Calculated properties

| crystal | symmetry | functional | second-order elastic constant C11 [GPa] | second-order elastic constant C12 [GPa] | second-order elastic constant C13 [GPa] | second-order elastic constant C33 [GPa] | second-order elastic constant C44 [GPa] | second-order elastic constant C66 [GPa] |
|---|---|---|---|---|---|---|---|---|
| NbIr5Ga4 | P4/mmm | r2SCAN | 412 | 142 | 215 | 336 | 105 | 93.7 |